Simulation summary

Mg2InSbN4 (010) surface in Pmn21 by r2SCAN+rVV10 → surface semilocal EA 3.79 eV, surface ionization energy (IE) calculated with a semilocal XC functional 5.31 eV
chalcopyrite CuInTe2 (110) surface by r2SCAN+rVV10 → surface semilocal EA 4.31 eV, surface ionization energy (IE) calculated with a semilocal XC functional 4.78 eV